formula, space group, method, result
BeCN2, Pmc21, DFT (r2SCAN), volume of the conventional unit cell (Z = 2) 49.04 Å³
BeZn2OTe2, "P6_3mc, hexagonal", DFT-PBEsol, volume of the conventional unit cell (Z = 2) 245.3 Å³
marcasite-type RuP2, Pnnm, revPBE+D3, volume of the conventional unit cell 84.06 Å³; number of atoms in the cell 6
GeS2, P-3c1, vdW-DF-cx, volume of the conventional unit cell 1611 Å³; number of formula units Z 26